LDA predicts that Zr2AlN (R-3m) has a unit-cell volume (hexagonal axes, Z = 3) of 190.0 Å³.
r²SCAN predicts that Ba6Mn5OS15 (C2221) has a conventional cell volume of 2429 Å³ and a number of formula units Z of 4.